DFT results

According to GFN1-xTB (tight binding), omega-Ti has a cell volume of 54.64 Å³, a number of atoms in the cell of 3 and a volume per atom of 18.21 Å³. According to r²SCAN+D3(BJ), TiSnS4 (P3m1) has a cell volume of 127.5 Å³ and a number of atoms in the cell of 6.